First-principles data

RPA+ on HSE06's orbitals predicts that migration of the Si$_{\mathrm{Y}}$–V$_{\mathrm{Y}}$ pair in O$_{3}$Y$_{2}$ (bixbyite, doubly negative) (remark: this method missed its lab check) has a 3D migration barrier of 2.88 eV. r2SCAN meta-GGA predicts that Na hopping between interstitial positions in LiO$_{3}$Ta (space group R3c) (rhombohedral, singly positive) has a 3D migration barrier of 2.26 eV. RPA+ on r2SCAN's orbitals predicts that H migration by the interstitial mechanism in La2O3 (hexagonal, charge -1) (remark: this method missed its lab check) has a migration energy within the (0 0 1) plane of 1.36 eV. r2SCAN on a learned potential's paths gives O vacancy (V$_{\mathrm{O}}$) diffusion in rutile GeO$_{2}$ (ion charge: -2, path: the easiest) a migration energy ΔE$_{m}$ of 1.68 eV.